formula, space group, functional, result
lead chlorofluoride, "P-62m, hexagonal", r²SCAN+rVV10, unit-cell volume (Z = 3) 175.9 Å³
Ti3TaC2, "Pm, monoclinic", N12, unit-cell volume (Z = 1) 77.42 Å³
ordered Si0.5Sn0.5, "I-4m2, tetragonal", MACE-MPA-0 (machine-learned potential), volume of the conventional unit cell (4 atoms) 86.80 Å³; volume per atom 21.70 Å³
Ga2ZnAgLa, "I-4m2, tetragonal", HSE, cell volume 206.1 Å³; number of formula units Z 2
GaZn2Nb, "P4/mmm, tetragonal", r²SCAN, unit cell volume 59.88 Å³; number of atoms in the cell 4; volume per atom 14.97 Å³
ordered Mg0.5Zn0.5S0.25Te0.75, "Pm, monoclinic", GGA-PBEsol, cell volume (8 atoms) 223.5 Å³
USbAsO6, "Cm, monoclinic", r²SCAN+D3(BJ)-ATM, cell volume (Z = 2) 258.9 Å³
ScCuTlBr6, "C2, monoclinic", r²SCAN+U+rVV10, volume of the unit cell 556.6 Å³; number of formula units Z 2; volume per atom 30.92 Å³
AuCuAg4N2Te8, "P-4, tetragonal", GGA-PBEsol, unit cell volume (16 atoms) 404.0 Å³; volume per atom 25.25 Å³
CoCu6O8, "Fm-3m, cubic", r²SCAN+U, unit cell volume 736.2 Å³; number of formula units Z 4
ordered Mg0.2Zn0.8O, "P6_3mc, hexagonal", SevenNet-l3i5 (machine-learned potential), cell volume V (20 atoms) 247.5 Å³; volume per atom 12.38 Å³
BaSrGe2S6, P-6m2, SevenNet-l3i5 (machine-learned potential), cell volume V 234.6 Å³; number of atoms in the cell 10